According to r2SCAN meta-GGA, AcMg₃Zn₂ in P6/mmm, #191 has a unit cell volume (6 atoms) of 141.6 Å³ and a volume per atom of 23.60 Å³.
According to r2SCAN meta-GGA, cesium orthovanadate in I4̄2m, #121 has a cell volume V (Z = 2) of 410.5 Å³.
According to PET-MAD-S 1.6 (machine-learned potential), Au2AgIn in P4/mmm has a unit cell volume of 75.43 Å³, a number of atoms in the cell of 4 and a volume per atom of 18.86 Å³.
At the r2SCAN+D4 level, CS₁₄ in R3̄m, #166 shows a cell volume V (hexagonal axes) of 1163 Å³ and a number of atoms in the cell of 45.
According to r2SCAN+rVV10, Cs₃PrAc₂Te₆ in C2/m, #12 has a cell volume V (Z = 2) of 1063 Å³ and a volume per atom of 44.29 Å³.
At the r2SCAN+SOC level, Y2TaNbSn2 in P-4m2 shows a unit cell volume of 143.3 Å³ and a number of atoms in the cell of 6.
At the r2SCAN+rVV10 level, scrutinyite-type stannic oxide shows a cell volume V (Z = 4) of 141.2 Å³.
According to r2SCAN meta-GGA, Ruddlesden-Popper Ba2SnO4 in I4/mmm has a volume of the conventional unit cell (Z = 2) of 230.6 Å³.
According to PET-OMat-S (machine-learned potential), Rb₄MoSe₃S in R3m, #160 has a cell volume (hexagonal axes, Z = 3) of 1011 Å³.
According to r2SCAN+rVV10, Tl2NbO3F in I4mm has a unit-cell volume (14 atoms) of 231.7 Å³.
At the r2SCAN meta-GGA level, CsCO₃ in R3̄c, #167 shows a unit cell volume (hexagonal axes) of 707.3 Å³ and a number of atoms in the cell of 30.
According to optB88-vdW, antimony phosphide in P3̄m1, #164 has a unit cell volume of 115.2 Å³ and a number of atoms in the cell of 4.
According to r2SCAN+SOC, Ca₄Ag₃AuP₄ in Imm2, #44 has a volume of the unit cell (24 atoms) of 498.9 Å³.
According to r2SCAN meta-GGA, ZnCr3O4 in Cm has a cell volume (Z = 2) of 186.1 Å³.
According to r2SCAN meta-GGA, CaAlSn₅ in P4/mmm, #123 has a conventional cell volume (7 atoms) of 186.3 Å³.
According to r2SCAN meta-GGA, MgPtSi in P6̄2m, #189 has a unit cell volume (9 atoms) of 142.9 Å³.
According to SevenNet-0 (machine-learned potential), Sr2TiNbO6 in P4/mmm has a cell volume V (Z = 1) of 130.0 Å³.
At the DFT (PBE) level, MgBeB in F4̄3m, #216 shows a conventional cell volume of 142.7 Å³ and a number of formula units Z of 4.
According to rVV10, B2 YIr in Pm3̄m, #221 has a unit-cell volume (2 atoms) of 41.37 Å³.
At the r2SCAN meta-GGA level, Ca₂Pt₂Ge in C2/c, #15 shows a unit-cell volume (20 atoms) of 420.2 Å³.
According to r2SCAN+D3(BJ)-ATM, K3Tl2InO6 in C2/m has a unit cell volume (24 atoms) of 363.7 Å³.
At the PET-OMat-S (machine-learned potential) level, Ni₅Zn₂As in I4/mmm, #139 shows a volume of the unit cell of 188.1 Å³ and a number of formula units Z of 2.
At the rev-vdW-DF2 level, RuTaTe4 in P2/m shows a unit cell volume (6 atoms) of 157.2 Å³.
According to PBEsol+D3(BJ), InGaSe2 in R3m has a volume of the unit cell (hexagonal axes, 12 atoms) of 299.8 Å³.
At the PET-OMat-S (machine-learned potential) level, Sr₄CaZn in P4/mmm, #123 shows a cell volume (Z = 1) of 263.9 Å³.
At the DFT (PBEsol) level, CoNi₃GeSi₃ in Pm, #6 shows a cell volume of 96.76 Å³, a number of formula units Z of 1 and a volume per atom of 12.10 Å³.
According to DFT (PBEsol), Sc₂CoSiAs₄ in P6̄m2, #187 has a unit cell volume (Z = 1) of 181.1 Å³.
According to r2SCAN meta-GGA, Re₂CoNiSi₂ in Cmcm, #63 has a unit-cell volume (24 atoms) of 279.8 Å³.
According to TM, BaWF₆ in R3̄m, #166 (remark: doubtful: a missing or small moment may come from starting with too little spin, or none) has a unit cell volume (hexagonal axes) of 350.8 Å³ and a number of atoms in the cell of 24.
According to r2SCAN+rVV10, Mo₂MnS₂Se₄ in P3m1, #156 (remark: not the ground state) has a unit cell volume (Z = 1) of 183.9 Å³.
According to GFN1-xTB (tight binding), In₂AlP₃ in I4/mmm, #139 has a cell volume V (Z = 2) of 230.1 Å³.
At the rev-vdW-DF2 level, S in P4/n shows a volume of the conventional unit cell of 449.9 Å³, a number of atoms in the cell of 16 and a volume per atom of 28.12 Å³.